Calculated properties

compound & symmetry & functional & result \\
\hline
orthorhombic Hg₂Li₂RbCsSe₄ & No. 35 & vdW-DF3-opt2 & conventional cell volume (20 atoms) 579.9 Å³ \\
tetragonal zirconium germanate & No. 141 & PBE & unit-cell volume (24 atoms) 290.2 Å³ \\
tetragonal Zn₂HgCdSe₄ & No. 111 & vdW-DF3-opt1 & cell volume 204.1 Å³; number of atoms in the cell 8 \\
NiCuAl3 & P3m1 & PBEsol & cell volume (5 atoms) 69.70 Å³; volume per atom 13.94 Å³ \\
2H-silicon carbide & No. 186 & SevenNet-l3i5 (machine-learned potential) & unit cell volume 42.00 Å³; number of formula units Z 2; volume per atom 10.50 Å³ \\
monoclinic NpPa₂Rb₂Se₆ & No. 12 & r2SCAN+rVV10 & unit cell volume (Z = 2) 752.8 Å³; volume per atom 34.22 Å³ \\
orthorhombic Al₃InAs₄ & No. 38 & PBE & cell volume V (16 atoms) 398.8 Å³; volume per atom 24.92 Å³ \\
orthorhombic nickel orthovanadate & No. 64 & r2SCAN+U & unit cell volume (Z = 4) 555.9 Å³ \\
tetragonal Sn₂Co₄MnTi & No. 129 & PBEsol & cell volume V (16 atoms) 211.5 Å³ \\
Bi2Te3-type indium(III) telluride & - & r2SCAN+D3(BJ) & conventional cell volume (hexagonal axes, Z = 3) 462.7 Å³ \\
YCu & Pm-3m & r²SCAN & unit cell volume (2 atoms) 41.56 Å³ \\
monoclinic Ti₂HfGeO₈ & No. 10 & PBE & unit-cell volume (Z = 1) 131.4 Å³ \\
tetragonal Cu₂Sr₂SSeF₂ & No. 99 & r²SCAN & unit-cell volume 139.7 Å³; number of atoms in the cell 8 \\
Co2Ag3 & R-3m & r²SCAN & unit cell volume (hexagonal axes, 15 atoms) 224.7 Å³ \\
VRu5 & Cmmm & r²SCAN & unit-cell volume 162.9 Å³; number of atoms in the cell 12; volume per atom 13.58 Å³ \\
monoclinic NiPtGeSi & No. 11 & SevenNet-l3i5 (machine-learned potential) & unit cell volume (8 atoms) 116.5 Å³ \\
monoclinic Mo₂WS₆ & No. 8 & PBE+D3(BJ) & unit cell volume 310.3 Å³; number of formula units Z 2 \\
LiNbO3-type ScFeO₃ & No. 161 & r2SCAN+U & unit cell volume (hexagonal axes) 326.4 Å³; number of atoms in the cell 30; volume per atom 10.88 Å³ \\
tetragonal lanthanum oxybromide & No. 129 & r2SCAN+rVV10 & conventional cell volume (6 atoms) 127.3 Å³ \\
monoclinic K₂VO₉Se₂ & No. 9 & r²SCAN & unit-cell volume 878.1 Å³; number of atoms in the cell 56; volume per atom 15.68 Å³ \\
tetragonal FeZr₃ & No. 123 & PBEsol & volume of the conventional unit cell 74.58 Å³; number of atoms in the cell 4 \\
RuSe2 & Pa-3 & r²SCAN & cell volume (12 atoms) 212.9 Å³ \\
tetragonal CuRhHfSi₂ & No. 119 & PBEsol & cell volume V (10 atoms) 143.4 Å³; volume per atom 14.34 Å³ \\
monoclinic CeRb₃F₆ & No. 14 & r2SCAN+U & unit cell volume 440.0 Å³; number of atoms in the cell 20 \\